La2TeH4 (R-3m) was studied in hybrid DFT (HSE06), where its unit-cell volume (hexagonal axes, 21 atoms) equals 347.6 Å³.
Within hybrid DFT (HSE06), FeNiAl2 (P4/mmm) is found to have a cell volume V (Z = 1) of 46.03 Å³.
Within WC, MoCuNi2 (I4/mmm) is found to have a cell volume V (Z = 2) of 94.58 Å³ and a volume per atom of 11.82 Å³.
ZnHgSe2 (Cm) was studied in optB86b-vdW, where its unit cell volume equals 419.8 Å³ and its number of formula units Z equals 4.
CaO2 (Pa-3) was studied in DFT (r2SCAN), where its cell volume (12 atoms) equals 158.5 Å³ and its volume per atom equals 13.21 Å³.
Within DFT (r2SCAN), RhB (P63/mmc) is found to have a cell volume V (Z = 2) of 40.40 Å³.
RbKNiF6 (F-43m) was studied in SevenNet-l3i5 (machine-learned potential), where its unit-cell volume (36 atoms) equals 598.6 Å³.
TiMoAl2 (I4/mmm) was studied in DFT (r2SCAN), where its unit cell volume (Z = 2) equals 123.4 Å³.
ScPO3 (R3m) was studied in MS1, where its volume of the conventional unit cell (hexagonal axes, 15 atoms) equals 218.6 Å³.
Within rSCAN, W2Mo (I4/mmm) is found to have a unit cell volume of 94.07 Å³ and a number of atoms in the cell of 6.
LiSrPo3 (Cmcm) was studied in DFT (PBEsol), where its cell volume (Z = 4) equals 636.4 Å³.
AuCdAs (P3m1) was studied in DFT (r2SCAN), where its conventional cell volume equals 64.20 Å³ and its number of formula units Z equals 1.
Within DFT (r2SCAN), D022 titanium trialuminide (I4/mmm) is found to have a unit cell volume of 125.2 Å³ and a number of formula units Z of 2.
MgLa2HfO6 (R3) was studied in DFT (r2SCAN) (remark: doubtful), where its volume of the unit cell (hexagonal axes, 30 atoms) equals 392.0 Å³.
Within DFT (PBE), zirconium monobromide (Pnma) is found to have a cell volume of 181.5 Å³ and a number of atoms in the cell of 8.
C14 TaMn2 was studied in r2SCANh, where its unit-cell volume equals 184.2 Å³ and its number of formula units Z equals 4.
Within PET-OMat-S (machine-learned potential), beta-tin Si (I41/amd) is found to have a unit cell volume (4 atoms) of 61.23 Å³.
Cd2SiGeP4 (I-4) was studied in DFT (r2SCAN), where its unit cell volume equals 349.5 Å³, its number of formula units Z equals 2 and its volume per atom equals 21.84 Å³.
Pb8Se3Te2S3 (P2/m) was studied in LAK, where its unit cell volume equals 512.4 Å³, its number of atoms in the cell equals 16 and its volume per atom equals 32.03 Å³.
LaCo2B2 (I4/mmm) was studied in DFT (r2SCAN), where its unit cell volume (10 atoms) equals 131.9 Å³.
SnWO5 (I4mm) was studied in r2SCAN+D3(BJ), where its volume of the unit cell equals 257.5 Å³ and its number of formula units Z equals 2.
Within DFT-LDA, BiIn3SeTe5 (Cm) is found to have a volume of the conventional unit cell (Z = 2) of 585.8 Å³.
tantalum phosphide (Fm-3m) was studied in PET-OMat-S (machine-learned potential), where its unit cell volume equals 129.4 Å³ and its number of formula units Z equals 4.
CaAg2O4 (I41/a) was studied in r2SCAN+U, where its unit cell volume equals 354.8 Å³ and its number of atoms in the cell equals 28.
AuAgIn3Sn (Pmm2) was studied in DFT (r2SCAN), where its unit cell volume equals 146.1 Å³ and its number of atoms in the cell equals 6.
Pd5In (P4/mmm) was studied in PET-OMAD-S (machine-learned potential), where its cell volume equals 92.48 Å³ and its number of atoms in the cell equals 6.
MgGeS2 (P4/mmm) was studied in PET-MAD-S 1.6 (machine-learned potential), where its volume of the unit cell equals 76.00 Å³ and its number of atoms in the cell equals 4.
Within DFT (r2SCAN), ErCdGa (P-62m) is found to have a conventional cell volume of 192.2 Å³ and a number of atoms in the cell of 9.
CaLu4Si3 (P-6c2) was studied in DFT (r2SCAN), where its cell volume V equals 369.3 Å³, its number of atoms in the cell equals 16 and its volume per atom equals 23.08 Å³.
Within DFT (PBEsol), YWB4 (Pbam) is found to have a unit cell volume of 249.9 Å³, a number of formula units Z of 4 and a volume per atom of 10.41 Å³.
Cd2Zn2S3Te (P3m1) was studied in Stillinger-Weber (force field), where its volume of the unit cell (8 atoms) equals 193.6 Å³ and its volume per atom equals 24.21 Å³.
Within rev-vdW-DF2, Hf2SnB2 (R-3m) is found to have a unit cell volume (hexagonal axes, 15 atoms) of 219.8 Å³.